Within DFT (LDA), Hf2NbMn3 (R-3m) is found to have an electronic density of states near the Fermi level (within about 0.2 eV) of 1.023 states/eV per atom, a degree of spin polarisation around EF of 27.05 % and a highest spin magnetic moment among all atomic sites of 0.896 μ_B. Sc3Zr2NbN6 (C2/m) was studied in DFT-r2SCAN, where its shear modulus G equals 170 GPa, its E-modulus equals 414 GPa, its transverse contraction ratio equals 0.22, its crystal density equals 5.98 g/cm3, its incompressibility K equals 246 GPa and its universal anisotropy factor AU equals 0.07. Within DFT-r2SCAN, NbNi4 (Imma) is found to have a mean Nb Bader volume of 12.3 Å3 and a mean Ni Bader volume of 11.6 Å3. Sr3GeS4 (Pmn2_1) was studied in r²SCAN+rVV10, where its E_hull equals 56 meV per atom, its cohesive energy of the solid equals 4.69 eV atom⁻¹ and its crystal density equals 3.65 g/cm3.